{"formula": "TiSe2", "sg": "R-3m", "xc": "MS-PBEl", "remark": "doubtful: it includes the strain energy of another functional's geometry", "formation energy from the elements [eV/atom]": -1.1}
{"formula": "HfPdZnAl", "sg": "F-43m", "xc": "DFT (r2SCAN)", "ε_2^inter(3 eV)": 11, "ε_2^inter(5 eV)": 12}